DFT results

| crystal | space group | functional | result |
|---|---|---|---|
| Ba₃UHf₂O₉ | P3̄m1 | r2SCAN+U | electron DOS effective mass 0.91 m0; CB effective density of states at room temperature 2.2e+19 cm^-3; energy of the next same-spin conduction band above the lowest conduction band 0.00 eV; energy offset to the CBM of the other spin channel 0.14 eV; hole effective mass m_h* 5.1 m0; valence-band density-of-states effective mass 3.4 m0 |
| Cm₂SnI₂ | P3̄m1 | r2SCAN+rVV10 | electron DOS effective mass 0.82 m0; CB effective density of states at room temperature 1.8e+19 cm^-3; energy of the next same-spin conduction band above the lowest conduction band 0.00 eV; hole effective mass m_h* 1.2 m0; valence-band density-of-states effective mass 1.8 m0; effective DOS N_v (T = 300 K) 6.1e+19 cm^-3 |
| BaCuSi4O10 | P4/ncc | DFT (r2SCAN) | electron DOS effective mass 16 m0; CB effective density of states at room temperature 1.6e+21 cm^-3; energy of the next same-spin conduction band above the lowest conduction band 0.00 eV; energy offset to the CBM of the other spin channel 1.98 eV; valence-band density-of-states effective mass 13 m0; effective DOS N_v (T = 300 K) 1.2e+21 cm^-3 |
| titanium(IV) iodate | P1̄ | DFT (r2SCAN) | electron DOS effective mass 1.0 m0; CB effective density of states at room temperature 2.5e+19 cm^-3; energy separation between the two lowest conduction bands 0.19 eV; hole effective mass m_h* 2.5 m0; valence-band density-of-states effective mass 4.2 m0; effective DOS N_v (T = 300 K) 2.1e+20 cm^-3 |
| VSbO2Br | P21/m | r2SCAN+U | electron DOS effective mass 1.7 m0; CB effective density of states at room temperature 5.6e+19 cm^-3; energy of the next same-spin conduction band above the lowest conduction band 0.05 eV; hole effective mass m_h* 15 m0; valence-band density-of-states effective mass 10 m0; effective DOS N_v (T = 300 K) 8.1e+20 cm^-3 |
| Li8NpS6 | R-3 | DFT (r2SCAN) | electron DOS effective mass 3.5 m0; CB effective density of states at room temperature 1.6e+20 cm^-3; energy of the next same-spin conduction band above the lowest conduction band 0.05 eV; energy offset to the CBM of the other spin channel 0.66 eV; hole effective mass m_h* 8.0 m0; valence-band density-of-states effective mass 9.1 m0 |
| SrGa₄Te₇ | Pmn2₁ | r2SCAN+rVV10 | electron DOS effective mass 1.3 m0; CB effective density of states at room temperature 3.8e+19 cm^-3; energy separation between the two lowest conduction bands 0.16 eV; hole effective mass m_h* 0.83 m0; valence-band density-of-states effective mass 1.7 m0; effective DOS N_v (T = 300 K) 5.6e+19 cm^-3 |
| SmScSe₃ | Cmcm | DFT (r2SCAN) | electron DOS effective mass 0.63 m0; CB effective density of states at room temperature 1.3e+19 cm^-3; energy separation between the two lowest conduction bands 0.59 eV; hole effective mass m_h* 0.53 m0; valence-band density-of-states effective mass 0.59 m0; effective DOS N_v (T = 300 K) 1.2e+19 cm^-3 |
| KCeAgS3 | Cmcm | r2SCAN+rVV10 | electron DOS effective mass 34 m0; CB effective density of states at room temperature 5e+21 cm^-3; energy separation between the two lowest conduction bands 0.00 eV; hole effective mass m_h* 2.3 m0; valence-band density-of-states effective mass 5.0 m0; effective DOS N_v (T = 300 K) 2.8e+20 cm^-3 |
| K₂Ca₂US₆ | C2/m | r2SCAN+rVV10 | electron DOS effective mass 33 m0; CB effective density of states at room temperature 4.7e+21 cm^-3; energy separation between the two lowest conduction bands 0.30 eV; hole effective mass m_h* 2.7 m0; valence-band density-of-states effective mass 3.4 m0; effective DOS N_v (T = 300 K) 1.6e+20 cm^-3 |
| FrHgCl₂ | I4mm | r2SCAN+rVV10 | electron DOS effective mass 0.54 m0; CB effective density of states at room temperature 1e+19 cm^-3; energy separation between the two lowest conduction bands 3.85 eV; hole effective mass m_h* 0.39 m0; valence-band density-of-states effective mass 1.2 m0; effective DOS N_v (T = 300 K) 3.2e+19 cm^-3 |
| SrHgI₂ | R3̄m | r2SCAN+rVV10 | electron DOS effective mass 4.4 m0; CB effective density of states at room temperature 2.3e+20 cm^-3; energy separation between the two lowest conduction bands 0.21 eV; hole effective mass m_h* 0.70 m0; valence-band density-of-states effective mass 0.88 m0; effective DOS N_v (T = 300 K) 2.1e+19 cm^-3 |
| YbAl₂Cl₈ | I4₁/acd | r2SCAN+rVV10 | electron DOS effective mass 0.45 m0; CB effective density of states at room temperature 7.5e+18 cm^-3; energy separation between the two lowest conduction bands 0.68 eV; valence-band separation E_v1 − E_v2 0.00 eV |
| KBiHgBr₆ | P312 | r2SCAN+rVV10 | electron DOS effective mass 0.67 m0; CB effective density of states at room temperature 1.4e+19 cm^-3; energy separation between the two lowest conduction bands 1.25 eV; hole effective mass m_h* 4.8 m0; valence-band density-of-states effective mass 9.1 m0; effective DOS N_v (T = 300 K) 6.8e+20 cm^-3 |
| Pt(NH₃)₂(OH)₂Cl₂ | P2₁/m | r2SCAN+rVV10 | electron DOS effective mass 3.5 m0; CB effective density of states at room temperature 1.6e+20 cm^-3; energy separation between the two lowest conduction bands 0.01 eV; hole effective mass m_h* 3.4 m0; valence-band density-of-states effective mass 4.1 m0; effective DOS N_v (T = 300 K) 2.1e+20 cm^-3 |
| KLuO2 | R-3m | DFT (r2SCAN) | electron DOS effective mass 1.5 m0; CB effective density of states at room temperature 4.4e+19 cm^-3; energy separation between the two lowest conduction bands 2.03 eV; hole effective mass m_h* 1.7 m0; valence-band density-of-states effective mass 3.5 m0; effective DOS N_v (T = 300 K) 1.7e+20 cm^-3 |